DFT (r2SCAN) predicts that SrLaAgZn (space group P4mm) has a formation energy of -0.26 eV per atom.

In the lab, CdTe (F-43m) shows a formation enthalpy of -92.5 kJ/mol (single crystal, 298 K). HSE06+D3 gives zinc-blende CdTe (space group F-43m) a formation energy of -0.47 eV per atom.

DFT (r2SCAN) predicts that Ca$_{4}$Pd$_{7}$Au$_{6}$ (space group Im$\bar{3}$m) has a formation energy of -0.59 eV per atom.

DFT (r2SCAN) gives monoclinic SnAcF7 (space group P2_1) a formation energy of -3.54 eV per atom.

DFT (r2SCAN) gives Sr$_{2}$Pd$_{2}$Si (space group Fdd2) a formation energy of -0.75 eV per atom.

MACE-MPA-0 (machine-learned potential) predicts that Sr$_{3}$ZnO (space group Pm$\bar{3}$m) has a formation energy of -1.14 eV per atom.

DFT (r2SCAN) predicts that VMn$_{3}$Pd$_{12}$ (space group P4/mmm) has a formation energy of -0.34 eV per atom.

SevenNet-0 (machine-learned potential) predicts that SrMnGe (space group P4/nmm) has a formation energy of -0.33 eV per atom.

r2SCAN+rVV10 gives LiHfON (space group I4$_{1}$md) a formation energy of -2.41 eV per atom.

DFT (r2SCAN) predicts that Ba$_{2}$Sr$_{9}$Ca (space group P4/mmm) has a formation energy of 0.01 eV per atom.

r2SCAN+rVV10 gives NaCaBr$_{3}$ (space group R$\bar{3}$) a formation energy of -2.09 eV per atom.

DFT-PBEsol predicts that Pb$_{3}$S$_{2}$Te (space group P$\bar{3}$m1) (P3m1 order with 33% unlike pairs) has a formation energy of -0.48 eV per atom.